Crystal  Space group  Method  Shear modulus of elasticity [GPa]  Tensile modulus [GPa]  Poisson's coefficient ν  Mass per unit volume [g cm⁻³]  Modulus of hydrostatic compression [GPa]  Universal anisotropy index A^U
LaPdPtSi2  P4/nmm  DFT (r2SCAN)  60.8  160  0.31  9.00  143  0.38